First-principles data

## γ-tungstia, Cu at an interstitial site
r²SCAN with HSE06 band edges results
remark: further charges may be stable
triple donor level (3+/2+) above E_v: 0.82 eV
triple donor level (3+/2+) below E_c: 2.08 eV
double donor level (2+/+) above E_v: 2.37 eV
donor level (+/0) above E_v: 2.90 eV
donor level (+/0) below E_c: 0.00 eV

## stibnite-type BiSbSe3, Se self-interstitial
HSE06 hybrid DFT results
transition level (2+/0) above E_v: 0.58 eV
transition level (2+/0) below E_c: 0.76 eV
transition level (0/2-) above E_v: 1.27 eV
transition level (0/2-) below E_c: 0.07 eV

## MgGa2O4 (magnesium gallium oxide) [P4_122], Sm incorporated on the Mg sublattice
r²SCAN with HSE06 band edges results
remark: further charges may be stable; 4f levels left out
donor level (+/0) above E_v: 4.71 eV
donor level (+/0) below E_c: 0.04 eV

## AgBi2Se3Cl [P2_1/m], antisite Se on the Cl sublattice
HSE06 hybrid DFT results
acceptor level (0/-) above E_v: 0.00 eV
acceptor level (0/-) below E_c: 1.10 eV

## BaSbO(BO3) [Pnma], antisite Sb on the Ba sublattice
r²SCAN with HSE06 band edges results
transition level (+/3-) above E_v: 2.99 eV
transition level (+/3-) below E_c: 1.85 eV

## BeO [P42/mnm], interstitial Li
r²SCAN with HSE06 band edges results
donor level (+/0) above E_v: 7.77 eV
donor level (+/0) below E_c: 1.36 eV

## Rb3PdH5 [P4/mbm], K incorporated on the Rb sublattice, site 4h at 0.18 0.68 0.5
r²SCAN with HSE06 band edges results
transition level (2+/0) above E_v: 1.10 eV
transition level (2+/0) below E_c: 2.70 eV

## ZrO2 glass, Mg at an interstitial site, mean over sites
r2SCAN meta-GGA results
remark: the same calculation in HSE06 failed its lab check; a learned potential made the glass
double donor level (2+/+) above E_v: 3.50 eV
donor level (+/0) above E_v: 3.74 eV